IrCo4Ni2 in R3m by MACE-MPA-0 (machine-learned potential) → volume of the unit cell (hexagonal axes) 246.7 Å³, number of formula units Z 3, volume per atom 11.75 Å³
LiTiTe2 in P-3m1 by DFT-PBEsol → volume of the unit cell 89.16 Å³, number of formula units Z 1
chalcopyrite AgAlSe2 in I-42d by B3LYP → volume of the unit cell (16 atoms) 415.0 Å³
Be3ZnSeTe3 in Pmm2 by DFT (r2SCAN) → volume of the unit cell (8 atoms) 180.2 Å³
NbCoSi in R-3m by MACE-MPA-0 (machine-learned potential) → volume of the unit cell (hexagonal axes) 272.4 Å³, number of formula units Z 6
NbRuCoPt in Pmmm by MACE-MPA-0 (machine-learned potential) → volume of the unit cell 57.65 Å³, number of formula units Z 1, volume per atom 14.41 Å³
Ca3Bi2Sb in P63/mcm by DFT (r2SCAN) → volume of the unit cell (12 atoms) 408.5 Å³, volume per atom 34.04 Å³
BaCo2GeO6 in P2_1 by r2SCAN+U → volume of the unit cell (40 atoms) 662.0 Å³
Sr2ZrRuO6 in I4/m by DFT-PBEsol → volume of the unit cell 255.6 Å³, number of formula units Z 2
Fr2NbSeICl4 in I4mm by PET-MAD-S 1.6 (machine-learned potential) → volume of the unit cell (Z = 2) 614.6 Å³
K2SeBr6 (potassium hexabromoselenate(IV)) in I4/mmm by DFT-PBE → volume of the unit cell 611.0 Å³, number of formula units Z 2
Au2Sc3F15 in P-1 by r2SCAN+rVV10 → volume of the unit cell 307.8 Å³, number of formula units Z 1
Rb2CdZnP2 in P-6m2 by DFT-PBEsol → volume of the unit cell (6 atoms) 165.6 Å³, volume per atom 27.60 Å³
PbCdRu2O7 in Imma by DFT (r2SCAN) → volume of the unit cell (Z = 4) 533.7 Å³
B2 nickel monoaluminide in Pm-3m by PET-OMat-S (machine-learned potential) → volume of the unit cell (2 atoms) 24.03 Å³, volume per atom 12.02 Å³
SrY3HfN5 in R3m by DFT (r2SCAN) → volume of the unit cell (hexagonal axes, Z = 3) 438.6 Å³, volume per atom 14.62 Å³
In6As5Sb in Cm by DFT-PBEsol → volume of the unit cell 702.2 Å³, number of atoms in the cell 24
V3TaNb2C6 in P-6 by MACE-MPA-0 (machine-learned potential) → volume of the unit cell (12 atoms) 136.8 Å³
Mg3Pd2Ga4 in C2/m by DFT (r2SCAN) → volume of the unit cell (18 atoms) 304.0 Å³, volume per atom 16.89 Å³
RbBaI3 in Pnma by DFT-PBEsol → volume of the unit cell (20 atoms) 904.2 Å³
Ni2PdS4 in Cmmm by DFT-PBEsol → volume of the unit cell 209.7 Å³, number of formula units Z 2, volume per atom 14.98 Å³
TlSe-type thallium indium sulfide by DFT (r2SCAN) → volume of the unit cell 418.0 Å³, number of atoms in the cell 16, volume per atom 26.13 Å³
TcF6 (technetium(VI) fluoride) in R-3 by rVV10 → volume of the unit cell (hexagonal axes, 21 atoms) 284.8 Å³, volume per atom 13.56 Å³
CaYPS in P4/mmm by DFT-PBEsol → volume of the unit cell 88.46 Å³, number of formula units Z 1, volume per atom 22.12 Å³
SnSiO4 in Cmmm by MACE-MPA-0+D3(BJ) (machine-learned potential) → volume of the unit cell 120.6 Å³, number of formula units Z 2
LaTiNO2 in Imma by CHGNet 0.3.0 (machine-learned potential) → volume of the unit cell 247.9 Å³, number of atoms in the cell 20, volume per atom 12.39 Å³
MoCr7 in I4/mmm by MACE-MPA-0 (machine-learned potential) → volume of the unit cell 198.8 Å³, number of formula units Z 2, volume per atom 12.43 Å³
Ni4Ir2Pt3 in C2/m by DFT (r2SCAN) → volume of the unit cell 238.9 Å³, number of atoms in the cell 18
Zn2SeS in P-4m2 by DFT-PBE → volume of the unit cell 86.98 Å³, number of atoms in the cell 4
BaFe2O6 in P-31m by PET-OMat-S (machine-learned potential) (remark: not the ground state) → volume of the unit cell (9 atoms) 127.4 Å³
Yb2HfTa2C5 in P2/m by DFT (r2SCAN) → volume of the unit cell (Z = 2) 257.0 Å³
Pb2ScNbO6 (PSN) in P4/mmm by MACE-MPA-0 (machine-learned potential) → volume of the unit cell (Z = 1) 139.5 Å³, volume per atom 13.95 Å³